Cs2Fe4Se3S (Amm2)
functional: SevenNet-l3i5 (machine-learned potential)
isotropic shear modulus μ (Hill approximation): 27.53 GPa
Young's modulus E in the Hill approximation: 68.94 GPa
polycrystalline Poisson's ratio ν (Hill average): 0.252
polycrystalline P-wave velocity: 3.743 km/s
transverse sound velocity vt of the polycrystalline aggregate: 2.155 km/s
ΘD (elastic): 257.3 K

C4H15B11Br6Ge (P-1, no. 2)
functional: rVV10
isotropic shear modulus μ (Hill approximation): 5.85 GPa
Young's modulus E in the Hill approximation: 15.18 GPa
polycrystalline Poisson's ratio ν (Hill average): 0.296

Pt3BaB (P4mm, no. 99)
functional: PET-OMat-S (machine-learned potential)
isotropic shear modulus μ (Hill approximation): 43.02 GPa
Young's modulus E in the Hill approximation: 116.5 GPa
single-crystal elastic constant C11: 171.3 GPa
single-crystal elastic constant C12: 130.0 GPa
single-crystal elastic constant C13: 101.8 GPa
single-crystal elastic constant C33: 185.3 GPa

Zn3HgSTe3 (R3m, no. 160)
functional: GGA-PBEsol
isotropic shear modulus μ (Hill approximation): 20.03 GPa
Young's modulus E in the Hill approximation: 53.10 GPa
single-crystal elastic constant C11: 77.58 GPa
single-crystal elastic constant C12: 35.89 GPa
single-crystal elastic constant C13: 33.25 GPa
single-crystal elastic constant C33: 97.27 GPa